DFT results

## Rh3GeB (P4/mbm)
r2SCAN meta-GGA results
energy above hull: 55 meV/atom
cohesive energy: 5.68 eV/atom
states at Fermi level: 0.18 per eV per atom
unenhanced Sommerfeld coefficient: 2.15 mJ/(mol K²)
density: 9.99 g/cm³